First-principles data

Ta6NbVP8 (space group Pmm2, No. 25) by DFT (PBEsol) -> total magnetic moment per formula unit 0.00 μB
RuP3 (space group P-1, No. 2) by HSE06 hybrid DFT -> net moment per formula unit 0.00 μB
AgNbF6 (space group P4_2/mcm, No. 132) by r2SCAN meta-GGA -> magnetic moment 0.00 μB per formula unit
CrN (space group I4/mmm, No. 139) by HSE03 -> magnetic moment per formula unit 0.00 μB
As2O5 (space group P2_12_12_1, No. 19) by r2SCAN meta-GGA -> magnetic moment per formula unit 0.00 μB
FeZn2Al (space group I4/mmm, No. 139) by r2SCAN meta-GGA -> total spin moment 0.00 μB per formula unit
LiFeMnO4 (space group Imma, No. 74) by DFT (PBEsol) -> total magnetic moment 5.84 μB/formula unit
VZr2TiN4 (space group Cmmm, No. 65) by r2SCAN meta-GGA (remark: doubtful; another spin order may be lower) -> magnetic moment per formula unit 1.54 μB
Gd2Os (space group Pnma, No. 62) by r2SCAN meta-GGA (remark: the magnetic order is undecided) -> magnetic moment 14.6 μB/formula unit
FeCo3Cd4 (space group P4/mmm) by DFT (PBEsol) (remark: another spin order may be lower) -> total magnetic moment 5.91 μB/formula unit
Th3GeO4 (space group P-3m1, No. 164) by r2SCAN meta-GGA -> total magnetic moment per formula unit 0.00 μB
CaCdO2 (space group R-3m, No. 166) by r2SCAN meta-GGA -> magnetic moment 0.00 μB/formula unit
Ni3Si (space group Pm-3m, No. 221) by vdW-DF-cx -> total magnetic moment per formula unit 0.00 μB
TlHfTeSe (space group P3m1, No. 156) by r²SCAN+rVV10 -> magnetic moment 0.00 μB/formula unit
NdRh3B (space group Pm-3m, No. 221) by r2SCAN meta-GGA (remark: 4f moments left out; the magnetic order is undecided) -> total magnetic moment 0.7 μB per formula unit
NaCl-type NdS by PBE+U (remark: other calculations of this phase find no net moment) -> total magnetic moment per formula unit 3.18 μB
ZnRhF7 (space group Imma, No. 74) by r2SCAN meta-GGA -> net moment per formula unit 0.00 μB
Hf6C5O (space group C2/m, No. 12) by r2SCAN meta-GGA -> net magnetic moment 0.00 μB per formula unit
CuWO4 (space group P2_1/c, No. 14) by DFT (PBEsol) (remark: not the ground state) -> magnetic moment 0.90 μB/formula unit
ZrMoNi2Ge4 (space group P4mm, No. 99) by r²SCAN+rVV10 (remark: another spin order may be lower) -> total magnetic moment per formula unit 0.94 μB
Be2Sn2AsP3 (space group C2, No. 5) by r²SCAN+rVV10 -> total spin moment per formula unit 0.00 μB
TlPbZrTaO6 (space group Pmn2_1, No. 31) by HSE06 hybrid DFT -> magnetic moment 0.00 μB/formula unit
ScTiCoNi (space group F-43m, No. 216) by r2SCAN meta-GGA -> total magnetic moment per formula unit 1.6 μB
Bi2Be2SiO7 (space group P-42_1m, No. 113) by r²SCAN+rVV10 -> total magnetic moment 0.00 μB per formula unit